* YGaBr6 (space group Fm-3m): SevenNet-0 (machine-learned potential) conventional cell volume 1264 Å³, number of atoms in the cell 32
* CoNiAu2Sn8 (space group Fmmm): MACE-MPA-0 (machine-learned potential) cell volume V 1121 Å³, number of atoms in the cell 48
* In3AlPSb3 (space group P3m1): PET-MAD-S 1.6 (machine-learned potential) unit cell volume (8 atoms) 248.6 Å³
* K (space group Im-3m): PET-OMAD-S (machine-learned potential) unit cell volume 141.2 Å³, number of atoms in the cell 2
* NaSnN (space group P63mc): optB86b-vdW unit cell volume 105.1 Å³, number of formula units Z 2
* Fe (space group Fm-3m): LDA (remark: doubtful) cell volume V 38.60 Å³, number of atoms in the cell 4
* ZnSe: r2SCAN unit cell volume (Z = 4) 180.9 Å³
* CaHfBr6 (space group P-31m): r2SCAN+D3 volume of the unit cell (Z = 1) 275.7 Å³
* Hf2BeAl3 (space group R-3m): r2SCAN unit-cell volume (hexagonal axes) 288.5 Å³, number of formula units Z 3, volume per atom 16.03 Å³
* KLi6BiO6 (space group R-3m): r2SCAN unit cell volume (hexagonal axes, Z = 3) 445.2 Å³
* CsSc6Te8 (space group Pmma): r2SCAN cell volume V 970.8 Å³, number of formula units Z 2, volume per atom 32.36 Å³
* Ni2VSn (space group Cmcm): r2SCAN unit cell volume (Z = 4) 249.8 Å³
* LaY2RhPd2Sn3 (space group Amm2): mBEEF unit cell volume 395.2 Å³, number of formula units Z 2, volume per atom 21.95 Å³
* As2S3 (space group Pnma): PET-OMat-S+D3(BJ) (machine-learned potential) volume of the unit cell (20 atoms) 420.3 Å³
* β-cristobalite SiO2 (space group I-42d): PET-OMat-S+D3(BJ) (machine-learned potential) volume of the conventional unit cell 176.1 Å³, number of atoms in the cell 12, volume per atom 14.68 Å³
* MgV8O20 (space group Pm): r2SCAN+U+rVV10 unit cell volume 355.2 Å³, number of atoms in the cell 29